crystal & space group & theory & result \\
\hline
thorium platinum boride ThPt3B & P4mm & r2SCAN & volume of the unit cell 83.30 Å³; number of formula units Z 1; volume per atom 16.66 Å³ \\
hexagonal sodium carbonate & - & MACE-MPA-0+D3(BJ) (machine-learned potential) & volume of the unit cell (12 atoms) 149.8 Å³ \\